{"compound": "NiRhTeO₆", "space_group": "P4₂nm, tetragonal", "method": "r2SCAN+U", "cell volume V [Å³]": 192.2, "number of formula units Z": 2}
{"compound": "Ni₄In₂N", "space_group": "I4/mmm, tetragonal", "method": "r2SCAN", "cell volume V (Z = 2) [Å³]": 188.0}
{"compound": "CuS₂BrO₈", "space_group": "C2/m, monoclinic", "method": "r2SCAN+rVV10", "cell volume V (24 atoms) [Å³]": 354.0}
{"compound": "In2AuSn2", "space_group": "P3m1", "method": "PET-OMat-S (machine-learned potential)", "cell volume V [Å³]": 136.4, "number of formula units Z": 1}
{"compound": "Y₃In₂GaN₆", "space_group": "P4mm, tetragonal", "method": "PET-OMAD-S (machine-learned potential)", "cell volume V (Z = 1) [Å³]": 157.3}
{"compound": "MgHfTiO5", "space_group": "Amm2", "method": "MACE-MPA-0 (machine-learned potential)", "cell volume V [Å³]": 404.7, "number of atoms in the cell": 32, "volume per atom [Å³]": 12.65}
{"compound": "Zr₄Se₇S", "space_group": "Cm, monoclinic", "method": "rVV10", "cell volume V [Å³]": 625.8, "number of formula units Z": 2}
{"compound": "alpha-stannous oxide", "space_group": "P4/nmm, tetragonal", "method": "r2SCAN+rVV10", "cell volume V [Å³]": 68.64, "number of formula units Z": 2}
{"compound": "K₃Zn₄InF₁₂", "space_group": "Im-3m, cubic", "method": "r2SCAN+rVV10", "cell volume V (40 atoms) [Å³]": 529.2}
{"compound": "BaAl₂TiO₆", "space_group": "R32, rhombohedral", "method": "rigid-ion Morse (force field)", "cell volume V (hexagonal axes) [Å³]": 335.8, "number of atoms in the cell": 30}
{"compound": "YCoRu₃B₄", "space_group": "P2₁/m, monoclinic", "method": "r2SCAN", "cell volume V [Å³]": 199.3, "number of formula units Z": 2, "volume per atom [Å³]": 11.07}
{"compound": "AgAlZr₂O₆", "space_group": "P4/mmm, tetragonal", "method": "MACE-MPA-0 (machine-learned potential)", "cell volume V [Å³]": 137.4, "number of formula units Z": 1, "volume per atom [Å³]": 13.74}
{"compound": "CaAl₂Te₄", "space_group": "I422, tetragonal", "method": "r2SCAN", "cell volume V [Å³]": 449.6, "number of atoms in the cell": 14}
{"compound": "L12 ScIr₃", "space_group": "Pm-3m, cubic", "method": "r2SCAN+rVV10", "cell volume V [Å³]": 59.58, "number of formula units Z": 1}
{"compound": "Cs₃AgMoWO₈", "space_group": "P3m1, trigonal", "method": "PET-OMat-S (machine-learned potential)", "cell volume V (14 atoms) [Å³]": 305.1}
{"compound": "Zr₂NbTaN₄", "space_group": "Pmm2, orthorhombic", "method": "HSE06", "cell volume V [Å³]": 88.97, "number of formula units Z": 1}
{"compound": "ScAl₆GaP₈", "space_group": "P3m1, trigonal", "method": "HSE06", "cell volume V [Å³]": 337.7, "number of formula units Z": 1}
{"compound": "Sc3HfC3", "space_group": "Pm-3m", "method": "r2SCAN+rVV10", "cell volume V (Z = 1) [Å³]": 99.12}
{"compound": "β-antimony tritelluride", "method": "PET-OMat-S+D3(BJ) (machine-learned potential)", "cell volume V (20 atoms) [Å³]": 621.0}
{"compound": "In₂Al₂AsSb₃", "space_group": "Pmm2, orthorhombic", "method": "TM", "cell volume V [Å³]": 238.7, "number of formula units Z": 1}
{"compound": "SnSrTi2O6", "space_group": "P4/mmm", "method": "SevenNet-0+D3(BJ) (machine-learned potential)", "cell volume V (10 atoms) [Å³]": 120.7}
{"compound": "Ca₂TeF₂", "space_group": "Fmmm, orthorhombic", "method": "PBEsol", "remark": "doubtful: it relaxed to a cell whose proportions differ from the given one's by over 8%", "cell volume V [Å³]": 380.4, "number of formula units Z": 4, "volume per atom [Å³]": 19.02}
{"compound": "Ca2RhO4", "space_group": "I4/mmm", "method": "r2SCAN", "cell volume V [Å³]": 174.7, "number of atoms in the cell": 14}
{"compound": "TiCu3", "space_group": "Pm-3m", "method": "SevenNet-0 (machine-learned potential)", "cell volume V [Å³]": 50.53, "number of atoms in the cell": 4, "volume per atom [Å³]": 12.63}